First-principles data

r2SCAN+U shifted to the HSE06 gap gives MnCaF$_{6}$ [#225] a photon energy at which the direct absorption coefficient reaches 10 μm⁻¹ of 6.41 eV, an absorption coefficient at 589 nm from direct transitions of 0.00 per μm and an ideal solar cell efficiency for a 0.5 μm thick absorber with direct absorption only of 0.0 %.
r2SCAN+rVV10 gives BiGaBa$_{2}$O [#11] a splitting of the top two valence bands of 0.74 eV.
r2SCAN+rVV10 predicts that Pm-3m CoAl(111) on I4/m Ti5Se4(110), fit 2 has a work of separation W$_{sep}$ of 2.33 J/m2, a shortest distance across the interface of 2.18 Å and a junction contact potential of 0.875 eV.
r²SCAN predicts that TaKS$_{5}$ [#14] has an elastic shear modulus of 9.8 GPa, a Young's modulus E of 25.4 GPa, a Poisson ratio of 0.29, a density ρ of 3.77 g cm⁻³, a bulk modulus under hydrostatic loading of 17.4 GPa and a universal anisotropy index (5G_V/G$_{R}$ + K$_{V}$/K$_{R}$ − 6) of 3.1.
r2SCAN+U ΔSCF, scaled to measurement gives Ba$_{3}$ScCO$_{3}$F$_{7}$ [#63] an estimated energy of the first Ce³⁺ 4f–5d absorption band of 4.35 eV.
r²SCAN gives InBiNa$_{2}$S$_{4}$ [#10] a hole effective mass along b of 0.65 m0, a m$_{h}$* normal to the bc plane of 0.80 m0 and a m*$_{h}$,∥c of 4.3 m0.
HSE06 predicts that Te vacancy in AgInTeSe [Cc] (remark: further charges may be stable) has a trap level E$_{t}$ − E$_{v}$ (2+/0) of 0.25 eV and a trap depth E$_{c}$ − E$_{t}$ (2+/0) of 0.67 eV.
r2SCAN + SOC predicts that free carriers (electrons) in Sn$_{4}$SrTe$_{5}$ [#71] (remark: The undoped crystal's own electrons and holes change the coefficient by 10 μV/K or more up to 10¹⁸ per cm³ at 600 K and up to 10¹⁹ at 900 K, and the second set's often at heavier doping and lower temperature too. Those values hang on the gap, and on giving electrons and holes the same relaxation time. r2SCAN usually makes a gap too narrow. HSE06 gives these bands a gap of 0.48 eV) has an absolute Seebeck coefficient S(T = 600 K) at doping level N = 1e+18 cm⁻³ of -345 μV/K, an absolute Seebeck coefficient S(T = 600 K) at doping level N = 1e+19 cm⁻³ of -328 μV/K, an absolute Seebeck coefficient S(T = 600 K) at doping level N = 1e+20 cm⁻³ of -178 μV/K and an absolute Seebeck coefficient S(T = 600 K) at doping level N = 1e+21 cm⁻³ of -86 μV/K.
r²SCAN predicts that CuAu$_{7}$ [#225] has a density ρ of 17.71 g cm⁻³, a mean nearest-neighbor separation of 2.881 Å, a cell parameter a of 8.148 Å and an average Au-site bond length (12 nearest neighbors) of 2.881 Å.
HSE06 predicts that SnCd$_{2}$GeP$_{4}$(101) surface [#82] (terminated by half a layer of P over Cd, from the bulk band edges) has a surface electron affinity of 4.2 eV.
r2SCAN with HSE06 band edges gives Zr on La's site in Ba4La3F17 [P1] (site 1a at 0.2 0.89 0.35, in the growth that favours it most) an E$_{form}$ (E$_{F}$ at midgap) of -1.48 eV.
r²SCAN gives AmSr$_{2}$K$_{3}$O$_{6}$ [#12] a hole effective mass m$_{h}$* at 9° from [100] of 6.3 m0, a hole effective mass along b of 7.4 m0 and a hole effective mass at 9° from the c* axis of 13 m0.